Calculated properties

KNaTiO3 (C2/c) / DFT (r2SCAN) / second-order elastic constant C11 131 GPa / second-order elastic constant C12 36.5 GPa / second-order elastic constant C13 22.4 GPa / second-order elastic constant C22 109 GPa / second-order elastic constant C23 41.3 GPa / second-order elastic constant C33 199 GPa
Co2ZrGe2 (I4/mmm), +0.8% (110) biaxial strain / DFT (PBEsol) / N(E) within ~0.2 eV of EF 0.622 states/eV per atom / E(ε) − E(0) 1.997 meV atom⁻¹ / mean in-plane stress (negative in compression) 2.778 GPa
Ba2Ag5Al5 (Amm2) / DFT (r2SCAN) / bulk elastic modulus 62 GPa
HgCoPu2O8 (Cmmm) / r2SCAN+U / ΔE_hull 157 meV atom⁻¹ / density ρ 9.01 g/cm^3
LaRhGa5 (P4/mmm) / DFT (r2SCAN) / 5d orbital population per La atom (occupied states) 2.6 / lanthanum 5d band centre (filled states only, Fermi level at zero) -2.77 eV / 4f orbital population per La atom (occupied states) 0.2 / lanthanum 4f band centre (filled states only, Fermi level at zero) -1.52 eV / 4d orbital population per Rh atom (occupied states) 8.3 / rhodium 4d band centre (filled states only, Fermi level at zero) -3.00 eV
TaPtGa (F-43m), C on Ga's site / r2SCAN with HSE06 band edges (remark: further charges may be stable) / number of unpaired spins in charge state +1 0.00 / number of unpaired spins in charge state -2 1 / number of unpaired spins in charge state -3 0.00
Mg2Y2ZnAu3 (I4mm) / DFT (PBEsol) / formation energy from the elements -0.61 eV per atom
Co2WGa (P4/mmm) / DFT (r2SCAN) / interband contribution to ε2 at 3 eV 21 / interband contribution to ε2 at 5 eV 13
SrBiSe3 (C2/m) / PET-OMat-S (machine-learned potential) / lowest ω_opt(Γ) (< 0 if imaginary) 43.16 1/cm
AgCuIrO4 (Imma) / r2SCAN+U / μ_Ag 0.10 Bohr magnetons / μ_Cu -0.54 Bohr magnetons / μ_Ir 0.68 Bohr magnetons
TiSnO4 (Cm) / DFT (r2SCAN) / shear modulus μ 99.2 GPa / elastic modulus (E) 255 GPa / Poisson's ratio 0.29 / density ρ 5.64 g/cm^3 / incompressibility K 191 GPa / universal elastic anisotropy (AU) 1.3
Im-3m K(110) on Pnma IrSi(011) / r2SCAN+rVV10 / work of separation (WoS) 1.30 J/m2 / shortest film–substrate distance 3.28 Å / contact potential across the interface -2.47 eV
CuPN2 (I-42d), p-type carriers / PBEsol on HSE06 bands with spin–orbit coupling (remark: The mobility isn't shown to be converged with the carriers' mesh of wavevectors) / a-axis conductivity mass at room temperature 2.5 m_0 / transport effective mass in the c direction at room temperature 3.9 m_0
lithium tetracyanoborate (LiBC4N4) (P-43m), point defect Ge_{B}, 1/4 substitution / r2SCAN+rVV10 / substitution energy 5.17 eV
Cmcm Pd3S(001) on P42/nmc ZrO2(100) / r2SCAN+rVV10 / shortest film–substrate distance 2.12 Å
bismuth oxysulfide (Bi2O2S) (Pnnm) / r2SCAN with spin–orbit coupling (remark: The undoped crystal's own electrons and holes change the coefficient by 10 μV/K or more up to 10¹⁸ per cm³ at 900 K, and the second set's often at heavier doping and lower temperature too. Those values hang on the gap, and on giving electrons and holes the same relaxation time. r2SCAN usually makes a gap too narrow. HSE06 gives these bands a gap of 1.25 eV) / intrinsic conductivity normalised by the relaxation time τ at 600 K 0.0010 ×10¹⁸ per Ω m s / intrinsic conductivity normalised by the relaxation time τ at 900 K 0.040 ×10¹⁸ per Ω m s